Simulation summary

- orthorhombic Zr5CuP3 (Amm2): r2SCAN meta-GGA unit cell volume 313.9 Å³, number of formula units Z 2
- Ba2Ga3Si (Amm2): r2SCAN meta-GGA unit cell volume 334.0 Å³, number of atoms in the cell 12
- rhombohedral Sc8C3N (R-3m): r2SCAN meta-GGA unit cell volume (hexagonal axes, Z = 3) 618.5 Å³
- tetragonal TiGe (P4/mmm): OFR2 conventional cell volume (Z = 3) 102.2 Å³
- rhombohedral Nb2RuCo3 (R-3m): GGA-PBEsol conventional cell volume (hexagonal axes) 233.0 Å³, number of atoms in the cell 18
- rhombohedral Sc5N4 (R-3m): r2SCAN meta-GGA unit cell volume (hexagonal axes) 348.8 Å³, number of atoms in the cell 27
- tetragonal PtCuGa2 (I-4m2): r2SCAN meta-GGA cell volume (Z = 2) 112.1 Å³
- rhombohedral CaSb2Te4 (R-3m): rev-vdW-DF2 unit cell volume (hexagonal axes, 21 atoms) 693.4 Å³
- monoclinic CsAgAsCl6 (C2): TM unit-cell volume 588.0 Å³, number of atoms in the cell 18
- W (Im-3m): GGA-PBEsol cell volume 31.34 Å³, number of atoms in the cell 2, volume per atom 15.67 Å³
- tetragonal NiAg6 (I4/mmm): EAM (force field) unit cell volume (14 atoms) 229.7 Å³
- Cd4BrCl7 (Pm): rVV10 volume of the conventional unit cell 309.3 Å³, number of formula units Z 1